Calculated properties

| compound | space group | case | method | remark | result | experiment |
|---|---|---|---|---|---|---|
| trigonal Ba3Fe2RuO9 | P-3m1 | - | r2SCAN+U | - | per-atom electron population of the occupied Ba(5p) states 5.9; normalized first moment of the occupied Ba 5p projected density of states about EF -10.64 eV; per-atom electron population of the occupied Fe(3d) states 5.7; normalized first moment of the occupied Fe 3d projected density of states about EF -5.60 eV; per-atom electron population of the occupied Ru(4d) states 5.5; normalized first moment of the occupied Ru 4d projected density of states about EF -4.68 eV | - |
| rhombohedral ordered GaTe0.5S0.5 | R3m | -1% uniaxial strain along [1-100] | r2SCAN+D3(BJ) | doubtful | harmonic mean of the directional hole effective masses 0.350 mₑ | - |
| rhombohedral KIn2PuBr6 | R3 | - | r2SCAN+rVV10 shifted to the HSE06 gap | - | direct optical absorption onset E_onset at 1 μm⁻¹ 3.18 eV; computed blueshift of the absorption onset from the bandgap 0.31 eV; direct optical absorption onset E_onset at 10 μm⁻¹ 5.02 eV; coefficient of direct absorption for 589 nm light 0.00 per μm; photovoltaic efficiency limit of a 0.5 μm film from direct optical transitions 1.7 % | - |
| orthorhombic Ti2ZnO | Cmcm | - | r2SCAN | - | elongation of the Wulff polyhedron 1.02; degree of flatness of the equilibrium particle shape 1.06; dominant facet family's share of the equilibrium crystal shape (ECS) area 36 %; weighted surface energy of the Wulff shape 1.60 J m⁻²; energy of formation of a 5 nm nanocrystal -1.307 eV atom⁻¹; degree of sphericity of the equilibrium crystal habit 0.93 | - |
| monoclinic Ca3MoO6 | P21/c | - | r2SCAN | - | ω_max 785 cm^-1; average phonon wavenumber 334 cm^-1; Debye temperature θD from the average phonon frequency 642 K; largest frequency gap in the phonon band structure 34 cm^-1; ZPE 62.2 meV per atom; constant-volume specific heat (Cv, 298 K) 0.630 J g⁻¹ K⁻¹ | - |
| chalcopyrite CuAlTe2(001)/tetragonal SrTiN2(001) | - | - | r2SCAN+rVV10 | - | minimum atom–atom distance between film and substrate 2.39 Å | - |
| monoclinic ordered Sb2Te1.5Se1.5 | Cm | - | HSE06 with spin–orbit coupling | - | undoped electrical conductivity over relaxation time along the third principal axis at 300 K 0.12 ×10¹⁸ per Ω m s; undoped electrical conductivity over relaxation time along the third principal axis at 600 K 0.38 ×10¹⁸ per Ω m s; undoped electrical conductivity over relaxation time along the third principal axis at 900 K 0.83 ×10¹⁸ per Ω m s | - |
| Cs2Pa2Se5 | Cmce | - | r2SCAN+rVV10 | - | absolute value of the spin moment μS at the Pa site (SOC included) 0.77 Bohr magnetons | - |
| orthorhombic ordered Ba0.5Ca0.5PdAl2 | Amm2 | - | r2SCAN | - | hyperbolic bandwidth 0.00 eV; average interband ε₂ between 800 and 2500 nm 35 | - |
| monoclinic Ac3AgCo2O9 | Cc | - | r2SCAN+U | - | density-of-states mass of conduction electrons 4.6 mₑ; electron effective density of states (Nc) at 300 K 2.4e+20 cm⁻³; separation between the lowest conduction band and the next one of the same spin 0.43 eV; effective mass of holes 1.6 mₑ; m*_DOS,h 3.8 mₑ; 300 K effective density of valence-band states NV 1.9e+20 cm⁻³ | - |
| ZrAgCu4 | F-43m | - | PET-OMat-S (machine-learned potential) | - | E_form -0.16 eV atom⁻¹ | - |
| tetragonal CoNi2P | I-4 | - | PBEsol | - | density 8.18 g/cc; density of states at the Fermi energy 0.59 per eV per atom | - |
| orthorhombic AgInGa6 | Pmm2 | - | r2SCAN | - | ⟨V_Bader⟩(Ag) 20.1 Å3; ⟨V_Bader⟩(In) 21.9 Å3; ⟨V_Bader⟩(Ga) 18.4 Å3 | - |
| cubic Hf3N4 | I-43d | +2.4% uniaxial strain along [111] | HISS | - | computed electronic band gap 2.46 eV | unstrained Hf3N4 (cubic (c-Hf3N4), I-43d): band gap 1.8 eV |
| rhombohedral BaPdAgAu | R3m | - | r2SCAN | - | absorption cross section per particle volume (C_abs/V) for a small sphere immersed in water, 400 to 700 nm 24 μm²/μm³; absorption cross section per particle volume (C_abs/V) for a small sphere immersed in water, 700 to 1350 nm 8.1 μm²/μm³ | - |
| MnInGaF6 | P312 | - | r2SCAN+U and HSE06 | - | maximum longitudinal piezoelectric modulus e 0.32 C/m²; max. longitudinal piezo coefficient d 14.5 pC/N; largest shear piezoelectric strain coefficient 30.1 pC/N; magnitude of the piezoelectric charge constant under hydrostatic pressure 0.0 pC/N; maximum longitudinal piezoelectric voltage coefficient 150 mV m/N; largest squared thickness coupling factor 1.6 % | - |